* Ti4Sr3O11 (Cccm): r²SCAN+U total magnetization per formula unit 0.00 μ_B
* Nb3Ba2O9 (P4/mmm): DFT (r2SCAN) (remark: the magnetic order is undecided) total spin moment per formula unit 0.00 μB
* Rh2FeMn (Fm-3m): MS2 magnetic moment 8.91 μB per formula unit
* CuTi4N2 (R-3m): DFT (r2SCAN) (remark: the magnetic order is undecided) net moment per formula unit 0.32 μB
* ZnPt4Mn (P4/mmm): DFT (PBEsol) (remark: not the ground state) magnetic moment 3.97 μB/formula unit
* HfTi4Mn (C2/m): DFT (r2SCAN) total spin moment 0.00 μB/formula unit
* Cd2Co6CN (P4/mmm): DFT (r2SCAN) (remark: another spin order may be lower) total magnetic moment per formula unit 9.16 μB
* GaCo4Mn2W (P4/mmm): DFT (r2SCAN) net magnetic moment 10.98 μB per formula unit
* In2AgAuCo (P3m1): DFT (r2SCAN) (remark: another spin order may be lower) magnetic moment 1.47 μB/formula unit
* AgTi5Ca (R3m): DFT (r2SCAN) (remark: the magnetic order is undecided) net magnetic moment 3.10 μB/formula unit
* RbLiPaSe3 (Cmcm): r²SCAN+rVV10 total spin moment per formula unit 0.00 μB
* hexagonal Mn5Si3 (P63/mcm): BLYP magnetic moment per formula unit 11.8 μB
* VAgO3 (R-3): r²SCAN+U magnetic moment per formula unit 0.00 μB
* Cu2Au8Mn (C2/m): hybrid DFT (HSE06) (remark: another spin order may be lower) magnetic moment per formula unit 4.47 μB
* AlNi2CoCa2 (Cmcm): DFT (PBE) total magnetic moment 0.00 μB per formula unit
* UCo2Ge2 (C2/m): DFT (r2SCAN) net magnetic moment 0.00 μB/formula unit
* Ti2VRe6Al3 (Immm): DFT (r2SCAN) total spin moment 0.00 μB/formula unit
* C15 Co2Sc: DFT (r2SCAN) total spin moment 2.10 μB per formula unit
* In5CaO8 (P4332): DFT (r2SCAN) net moment per formula unit 0.00 μB
* Mo2Mg4O9 (C2/c): DFT (r2SCAN) total magnetic moment 2.00 μB per formula unit
* As2SeS (P1): rev-vdW-DF2 total spin moment 0.00 μB per formula unit
* Ru2P2O7 (P-31m): DFT (r2SCAN) total spin moment per formula unit 0.00 μB
* PbCsF3 (Cmcm): hybrid DFT (HSE06) total magnetic moment 0.00 μB per formula unit
* Tc2MnNiO6 (R3): DFT (r2SCAN) total magnetic moment per formula unit 1.0 μB
* TlPt2Se3 (P-3m1): DFT (PBE) magnetic moment 0.00 μB/formula unit
* NaLiCdO2 (I212121): DFT (r2SCAN) total magnetization per formula unit 0.00 μ_B
* Cr4K3F12 (R-3): HSE06+D3 total magnetic moment 0.00 μB per formula unit
* CrTi5ZrN7 (R3m): AM05 (remark: another spin order may be lower) magnetic moment per formula unit 2.09 μB
* Li5Si2 (R-3m): r²SCAN+rVV10 magnetic moment 0.00 μB per formula unit
* Zn32O16TeSe15 (I-4): r²SCANh total magnetization per formula unit 0.00 μ_B
* Fe5TiLi6O12 (C2): DFT (r2SCAN) (remark: another spin order may be lower) total magnetization per formula unit 5.88 μ_B
* Zn2Pu (Fd-3m): DFT-LDA (remark: other calculations of this phase find no net moment) net magnetic moment 5.36 μB/formula unit